Simulation summary

formula	space group	case	functional	remark	result
copper indium telluride (CuIn5Te8)	C2, no. 5	-	r2SCAN+rVV10	-	Cu 3d electron count per atom (filled states) 9.8; normalized first moment of the occupied Cu 3d projected density of states about the VBM -1.89 eV; In 5s electron count per atom (filled states) 1.1; normalized first moment of the occupied In 5s projected density of states about the VBM -6.30 eV; In 5p electron count per atom (filled states) 1.7; Te 5s electron count per atom (filled states) 1.7
niobium copper silicide (Nb2CuSi2)	Immm, no. 71	-	MACE-MPA-0 (machine-learned potential)	-	average volume per atom 14.3 Å³ per atom
cesium ruthenium indium hydride (CsRuInH6)	P312, no. 149	-	r²SCAN	-	average volume per atom 14.6 Å³ per atom
thallium copper scandium bromide (TlCuScBr6)	C2, no. 5	-	r2SCAN+U+rVV10	-	energy above the convex hull 49 meV per atom; volumetric mass density 4.73 g/cm3; formation energy E_f calculated with spin–orbit coupling (SOC) -1.168 eV/atom
ordered CdTe0.25Se0.75	P-43m, no. 215	-	r2SCAN+rVV10 shifted to the HSE06 gap	-	α_direct at λ = 589 nm 5.8 per μm; ideal PCE at 0.5 μm absorber thickness (direct transitions only) 31.8 %
Na4SiS4	P-421c	-	r2SCAN shifted to the HSE06 gap	-	photon energy at which the direct absorption coefficient reaches 1 μm⁻¹ 4.55 eV; calculated absorption onset relative to the band gap 0.63 eV; photon energy at which the direct absorption coefficient reaches 10 μm⁻¹ 4.96 eV; α_direct at λ = 589 nm 0.00 per μm; ideal PCE at 0.5 μm absorber thickness (direct transitions only) 0.0 %
barium zirconium fluoride (Ba3ZrF10)	Cmcm, no. 63	-	r²SCAN	-	elastic stiffness constant C44 28.6 GPa; elastic stiffness constant C55 25.7 GPa; elastic stiffness constant C66 30.0 GPa
Sc11W12MoO48	P2/m	-	r2SCANh	-	formation energy -2.81 eV/atom
CuMg4O5	I4/mmm	-	HSE	-	maximum magnitude of the atomic-sphere moment μ(Cu) 0.78 μB
Sc-Rh-Al compound Sc2RhAl8	P4/mmm, no. 123	-	r²SCAN	-	absorption cross section per unit volume of a small sphere in water from 400 to 700 nm 12 μm²/μm³; absorption cross section per unit volume of a small sphere in water from 700 to 1350 nm 4.9 μm²/μm³
erbium iron germanide (ErFe6Ge6)	P6/mmm, no. 191	-	r²SCAN	-	unscreened plasma frequency 2.37 eV; rms electron group velocity at E_F 2.75 ×10⁵ m/s; bulk resistivity × electron mean free path 25.5 ×10⁻¹⁶ Ω m²; ω_p,min 2.25 eV; largest intraband plasma frequency 2.60 eV; ρλ product along the best axis 23.1 ×10⁻¹⁶ Ω m²
Mg8Pt4Pd2LiZn	P2/m, no. 10	-	PET-MAD-S 1.6 (machine-learned potential)	-	average volume per atom 15.8 Å³ per atom
manganese aluminum silicide (Mn4Al3Si5)	C2, no. 5	-	r²SCAN	-	max. atomic moment 1.54 μB; μ_0M 0.00 T; lowest energy among non-FM spin configurations, referenced to FM -75.9 meV per magnetic atom
oP10-CrB4(101)/scheelite-type SrZnF4(001) stack	-	-	r2SCAN+rVV10	-	smallest cross-interface atomic separation 1.47 Å; interface dipole (ID) 0.73 eV
potassium gold fluoride (KAuF6)	R-3m, no. 166	(11-20) facet, top layer 2 F, then KAuF2	r²SCAN	-	specific surface energy 0.11 J m-2
Ce(CN2)F	Cmcm	-	r²SCAN	-	average volume per atom 12.9 Å³ per atom
zirconium ruthenium selenide (ZrRuSe)	F-43m, no. 216	-	r²SCAN	-	formation energy -0.78 eV/atom
AgAlSiSe4	I-4, no. 82	aluminum vacancy, growth conditions giving the lowest defect formation energy	r2SCAN+rVV10 with HSE06 band edges	further charges may be stable	ΔE_f(q = +3) with the Fermi energy at the VBM 1.86 eV; ΔE_f(q = +2) with the Fermi energy at the VBM 1.67 eV; ΔE_f(q = +1) with the Fermi energy at the VBM 1.96 eV; ΔE_f(q = 0) with the Fermi energy at the VBM 2.44 eV; ΔE_f(q = -1) with the Fermi energy at the VBM 2.83 eV; ΔE_f(q = -2) with the Fermi energy at the VBM 4.25 eV
Ca(N3)2	Fddd, no. 70	-	r²SCAN	-	avg. Bader charge (Ca) 1.65 e; avg. Bader charge (N) -0.27 e
Cd3AlGa2Bi3Te3	Cm, no. 8	Cm ordering, 56% unlike pairs	MS0	doubtful: it includes the strain energy of another functional's geometry	energy relative to the Cm ordering with 67% unlike pairs -0.956 meV per atom
yttrium carbide (Y4C5)	Pbam, no. 55	-	r²SCAN	-	bulk resistivity times mean free path along the axis where the product is largest 31.8 ×10⁻¹⁶ Ω m²
CuAg12Au5	C2/m	-	r²SCAN	-	nearest-neighbour Cu–Au distance 2.77 Å; shortest Ag–Ag distance 2.83 Å; shortest Au–Au distance 2.88 Å
Ta-Ni-Rh-Zn compound TaNiRhZn	I-4m2, no. 119	same cell size and shape as TaIrRhZn	HSE	-	density of states within about 0.2 eV of the Fermi energy 0.433 states/eV per atom; degree of spin polarisation around E_F 30.86 %; highest spin moment of any atom 0.610 μB
nickel rhodium telluride (NiRh2Te2)	Ibam, no. 72	-	r²SCAN	-	V_zz at the Ni nucleus -4.17 ×10²¹ V/m²; asymmetry parameter η of the Ni EFG tensor 0.48; magnitude of the Ni quadrupole coupling constant 16.3 MHz; maximum nickel nuclear quadrupole resonance (NQR) frequency 8.48 MHz; V_zz at the Rh nucleus 4.63 ×10²¹ V/m²; asymmetry parameter η of the Rh EFG tensor 0.47